Calculated properties

r2SCAN+rVV10 predicts that cubic LaMg2 (100) on top of rutile RuO2 (110) has a work per unit area to separate the interface into two free surfaces of 4.20 J m-2, a shortest interatomic distance across the interface of 1.95 Å and a work function difference (LaMg2 minus RuO2) of -2.50 eV.